- Hf3Ti3Sn in P63/m: DFT (r2SCAN) total spin moment 0.22 μB/formula unit
- Pt3ZrC32S16F48 in P-1: r2SCAN+D4 total magnetic moment 0.00 μB/formula unit
- lanthanum orthoferrite (LaFeO3): hybrid DFT (HSE06) net moment 0.00 μB per formula unit
- BaAc2Pd3 in Cmcm: r2SCAN+rVV10 total magnetic moment 0.00 μB per formula unit
- Na2Hg3O4 in C2/m: DFT (r2SCAN) net magnetic moment 0.00 μB/formula unit
- Fe5In3O12 in P-31m: r2SCAN+U net moment 1.67 μB/formula unit
- Gd2RuN3 in Immm: DFT (r2SCAN) total magnetic moment per formula unit 13.4 μB
- Fe2Ni12GaSn in I4/mmm: MS-B86bl (remark: another spin order may be lower) total magnetic moment 12.24 μB/formula unit
- MgFeMo2O8 in C2/m: PBE+U (remark: other calculations of this phase find no net moment) magnetic moment 4.00 μB/formula unit
- zircon-type NbBO4: r2SCAN+U magnetic moment 0.00 μB/formula unit
- Y2RhAg in Fm-3m: DFT-PBEsol total magnetic moment 0.00 μB per formula unit
- VF2 in P42/mnm: PBE+U (remark: other calculations of this phase find no net moment) magnetic moment per formula unit 3.0 μB
- Cs3RbSi4 in Cc: DFT (r2SCAN) magnetic moment 0.00 μB per formula unit
- CrV2CSi in Cmcm: DFT-PBE (remark: another spin order may be lower) total magnetic moment per formula unit 1.02 μB
- C4H12CuN2O4 in P21/c: mTASK (remark: doubtful: the run may have ended in a false, metastable or unconverged electronic or spin state) net magnetic moment per formula unit 0.99 μB
- InGa7O12 in P-1: r2SCANh total spin moment per formula unit 0.00 μB
- Hg9Cd in R32: DFT (r2SCAN) total magnetic moment 0.00 μB per formula unit
- half-Heusler VNiAs: DFT-PBEsol (remark: another spin order may be lower) magnetic moment per formula unit 1.88 μB
- RbLiZrF6 in P4/nmm: DFT (r2SCAN) total magnetic moment per formula unit 0.00 μB
- BaCdCl4 in P4/nbm: r2SCAN+rVV10 magnetic moment per formula unit 0.00 μB
- Cr2Se2ClI in Pmm2: HSE12s net moment 6.0 μB/formula unit
- NdCu2Ge2 in I4/mmm: DFT (r2SCAN) (remark: 4f moments left out) total spin moment 0.00 μB per formula unit
- Mn6AuAlC2 in P4/mmm: AM05 (remark: another spin order may be lower) net magnetic moment 11.39 μB/formula unit
- Na2CuF4 in P21/c: hybrid DFT (HSE06) (remark: the magnetic order is undecided) magnetic moment per formula unit 1.00 μB
- LaCoGe in P4/nmm: DFT-PBEsol (remark: the magnetic order is undecided) net magnetic moment 0.37 μB/formula unit
- Sc7In3N2 in Cmmm: DFT (r2SCAN) total magnetic moment 0.00 μB/formula unit
- AcBeGe in P63/mmc: DFT (r2SCAN) total spin moment 0.61 μB per formula unit
- Ni3Mn2GeO8 in R3m: r2SCAN+U net magnetic moment per formula unit 2.00 μB
- AgCd2GaSe4 in I-42m: r2SCAN+rVV10 magnetic moment 0.00 μB per formula unit
- Rb4SrCl6 in R-3c: r2SCAN+rVV10 total magnetic moment per formula unit 0.00 μB
- NaHf2Ta4Bi2 in Pmmm: DFT (r2SCAN) magnetic moment 0.00 μB per formula unit
- C16H24I4CuN2 in C2: DFT (r2SCAN) (remark: another spin order may be lower) net moment 1.00 μB/formula unit